DFT results

compound, symmetry, case, method, remark, result
Zn(NO3)2·2H2O, "P21/c, monoclinic", -, r²SCAN+rVV10, -, distance between the nearest hydrogen and oxygen atoms 0.97 Å; distance between the nearest nitrogen and oxygen atoms 1.22 Å; distance between the nearest zinc and oxygen atoms 2.02 Å
K2HgGeTe4, "I-42m, tetragonal", -, DFT-r2SCAN, -, r2SCAN Eg w/o SOC 0.49 eV
h-BN, -, "uniaxial strain ∥ [1-100]: +1.5%, transverse dimensions constant", rev-vdW-DF2, -, CBM effective mass 0.52 m_e
K2LiGaAs2, "Cmce, orthorhombic", -, DFT-r2SCAN, -, occupied As 4s band center relative to the valence band maximum -9.89 eV; As 4p orbital occupancy per atom 4.3; occupied As 4p band center relative to the valence band maximum -1.67 eV
zircon LuVO4, -, -, G0W0 from r²SCAN (with r²SCAN's spin-orbit coupling added), -, "smallest direct bandgap in single-shot GW (G₀W₀) with spin–orbit effects 5.28 eV; calculated direct QP gap minus fundamental QP gap (G_0W_0, SOC included) 0.00 eV"
P4/mmm CoPt(101) on Fm-3m BaSe(100), -, -, r²SCAN+rVV10 with HSE06 band edges, this method failed a lab check: a barrier's change between two metals on one substrate, electron Schottky barrier 0.60 eV; hole Schottky barrier 2.06 eV
Co4NiCu3, "R-3m, rhombohedral", at 7.5 GPa, PBEsol+DMFT, -, largest paramagnetic-state d-shell local moment at long times 0.852 Bohr magnetons; largest instantaneous d-shell magnetic moment 1.598 Bohr magnetons; quasiparticle mass enhancement 2.279
P42/mnm MgF2(100) on P-3m1 HfS2(0001), -, -, r²SCAN+rVV10 with HSE06 band edges, -, valence band offset (film relative to the substrate) -4.25 eV; conduction band offset (film relative to the substrate) 3.54 eV